Calculated properties

PET-OMAD-S (machine-learned potential) predicts that Y2Pt10AlGa3 in Amm2 has a bulk elastic modulus of 181 GPa. r2SCAN+SOC gives rhombohedral Ba₂ZnSi in R3m, rhombohedral a V/N of 37 A^3/atom. DFT-HSE06 gives Si-site Ga complexed with the Na interstitial (Ga_Si–Naᵢ) in alpha-quartz silica (remark: the host may rearrange around Ga_Si–Na_i(-2); Ga_Si–Na_i(-2) may not be converged; some electrons of Ga_Si–Na_i(-2) may be the host's own) a transition level ε(-2/0) measured from the VBM of 7.14 eV and a transition level ε(-2/0) measured down from the CBM of 0.64 eV. r2SCAN+rVV10 predicts that C17H12BrN3O6 in P-1 has a calculated smallest valence-to-conduction band separation at the same k-point of 1.73 eV.